Calculated properties

r2SCAN run on LaRhCu (space group #74) finished: modulus of rigidity = 26 GPa, Young modulus = 71 GPa
r2SCAN run on LiIn(CN2)2 (space group Pbcn) finished: rms displacement of C along the a axis at 298 K = 0.087 angstrom, rms displacement of C along the b axis at 298 K = 0.101 angstrom, root mean square atomic displacement (C, ∥ c, 298 K) = 0.099 angstrom, rms displacement of N along the a axis at 298 K = 0.090 angstrom, rms displacement of N along the b axis at 298 K = 0.124 angstrom, root mean square atomic displacement (N, ∥ c, 298 K) = 0.123 angstrom
r2SCAN run on Ca2Pt4Ga3Ge (space group #115) finished: C11 = 145 GPa, C12 = 96.1 GPa, C13 = 113 GPa, C33 = 166 GPa, C44 = 41.8 GPa, C66 = 38.3 GPa
r2SCAN run on TiPt8 (space group I4/mmm) (remark: metallic, and in good metals electrons carry most of the heat) finished: Wiedemann–Franz estimate of κe at T = 300 K = 60 W/(m K), bulk modulus divided by modulus of rigidity = 2.91, longitudinal speed of sound = 4.45 km/s, vt = 2.16 km/s, mean sound velocity vm = 2.43 km/s, ΘD = 292 K, minimum lattice thermal conductivity = 0.80 W/(m K)
r2SCAN run on YMn3Pd12 (space group #123) finished: modulus of rigidity = 52.7 GPa, Young modulus = 142 GPa, Poisson's coefficient ν = 0.35, calculated density = 10.3 g/cc, K = 154 GPa, universal anisotropy = 1.2
HSE06 run on YInI6 (space group #5) finished: calculated energy gap = 2.40 eV
GW (G0W0@r²SCAN) run on RbSbF6 (space group R-3) finished: calculated energy gap = 10.52 eV
rVV10 run on NbMo3SSe7 (space group #156), neutral copper interstitial (Cu_i), 36-atom supercell finished: DOS near EF (about ±0.4 eV) = 0.317 states/eV per atom
r²SCAN+U run on Co2InAlO6 (space group #14) finished: enthalpy of formation = -1.88 eV atom⁻¹
r²SCAN+rVV10 run on MgGa2S4 (space group R-3m), at 300 K finished: phononic part of the thermal conductivity for heat flow along the crystallographic a axis = 23 W/(m K), b-axis lattice thermal conductivity = 23 W/(m K), c-axis lattice thermal conductivity = 3.2 W/(m K)
r2SCAN run on W on an AlGaSb2(110) substrate finished: interfacial energy = 1.50 J m-2
r2SCAN run on Hf2TiPd4As4 (space group #6) finished: plasma frequency = 1.03 eV, √⟨v_F²⟩ = 2.44 ×10⁵ m/s, bulk resistivity × electron mean free path = 124 ×10⁻¹⁶ Ω m², smallest principal plasma frequency = 0.80 eV, highest plasma frequency ωp in any direction = 1.21 eV, resistivity scaling figure of merit ρλ for the best axis = 99.4 ×10⁻¹⁶ Ω m²
r²SCAN+U+rVV10 run on ZrVCl6 (space group #163) finished: energy above the convex hull = 0.0 meV per atom, calculated density = 2.99 g/cc
r²SCAN+U run on LiMoSiO4 (space group #63) finished: average on-site plus induced spin moment μs per Mo = 3 μB
r2SCAN run on AgZn2GaSe4 (space group #82) finished: V/N = 23.8 Å³ per atom
r²SCAN+rVV10 run on C16H10O10Zn2 (space group P-1) finished: energy above the convex hull = 158 meV per atom, crystal binding energy relative to isolated atoms = 5.33 eV atom⁻¹, calculated density = 2.25 g/cc